{"formula": "α-lead(IV) oxide", "sg": "#60", "xc": "HSE06", "ΔHf [eV per atom]": -0.7, "lab value": "formation enthalpy -265.8 kJ/mol (α, 298 K)"}
{"formula": "Ca₃H₂I₄", "sg": "#139", "case": "(100)-oriented surface, 8.9 Å film", "xc": "r²SCAN", "surface energy γ [J m-2]": 0.1}
{"formula": "thallium copper zirconium sulfide TlCuZrS₃", "sg": "#63", "xc": "r²SCAN", "conduction-band effective mass [mₑ]": 0.81}
{"formula": "LaNaAsI", "sg": "#123", "xc": "r²SCAN", "arithmetic mean of the Voigt and Reuss shear moduli [GPa]": 25.75, "Hill-averaged Young's modulus [GPa]": 64.50, "elastic constant C11 [GPa]": 95.86, "elastic constant C12 [GPa]": 44.81}
{"formula": "GaBAs₂", "sg": "#115", "case": "+2.4% biaxial strain in the (001) plane", "xc": "LDA", "elastic strain energy [meV atom⁻¹]": 11.07, "half-trace of the in-plane stress tensor (compression negative) [GPa]": 4.102}
{"formula": "potassium zinc arsenide K₄ZnAs₂", "sg": "#166", "xc": "PBEsol", "lowest q = 0 optical phonon frequency ν_opt (minus sign if imaginary) [cm^-1]": 36.66, "lattice thermal conductivity (κxx + κyy + κzz)/3 at room temperature [W/(m·K)]": 1.065, "κL (⊥ c, 300 K) [W/(m·K)]": 1.157, "c-axis lattice thermal conductivity at room temperature [W/(m·K)]": 0.881, "average lattice thermal conductivity of the isotopically pure crystal at room temperature [W/(m·K)]": 1.068}
{"formula": "barium gold tin germanide BaAuSn₂Ge", "sg": "#107", "xc": "PBE", "mean atomic volume [Å3/atom]": 27}
{"formula": "thallium lead cadmium telluride Tl₂PbCdTe₄", "sg": "#23", "xc": "HSE06", "theoretical band-gap energy [eV]": 0.4}
{"formula": "Ti-Rh-Al compound TiRhAl₂", "sg": "#123", "case": "on the lattice of TiAgAl2", "xc": "PBEsol", "mean NN distance [Å]": 2.783, "mean distance between the rhodium site and the 12 closest atoms [Å]": 2.814}
{"formula": "gallium aluminum phosphide GaAl₂P₃", "sg": "#119", "case": "+1.6% uniaxial strain along [001], other dimensions held", "xc": "r2SCAN+D3(BJ)", "theoretical smallest direct gap [eV]": 2.233}
{"formula": "BiYO₂Te", "sg": "#107", "xc": "r²SCAN", "net spin moment [μB per atom]": 0.0}
{"formula": "UO(OH)Cl·H2O", "sg": "P1", "xc": "r2SCAN+rVV10", "remark": "the magnetic order is undecided", "site magnetic moment (max.) [Bohr magnetons]": 1.59, "spontaneous magnetization [T]": 0.24, "energy gain of the FM state over the most stable alternative spin configuration [meV per magnetic atom]": 0.2}
{"formula": "hafnium niobium rhenium carbide HfNb₃Re₄C₂", "sg": "#99", "xc": "r²SCAN", "bulk modulus B [GPa]": 286}
{"formula": "kalsilite (AlKSiO₄)", "sg": "#173", "xc": "r2SCAN+rVV10", "εs": 6}
{"formula": "HgB₂TiO₆", "sg": "#148", "case": "+0.75% biaxial strain in the (0001) plane", "xc": "PBEsol", "elastic strain energy [meV atom⁻¹]": 0.963, "half-trace of the in-plane stress tensor (compression negative) [GPa]": 2.188}
{"formula": "W3S4Se2", "sg": "Cm", "xc": "r2SCAN+D3(BJ)", "hole effective mass (harmonic mean over directions) [mₑ]": 0.698}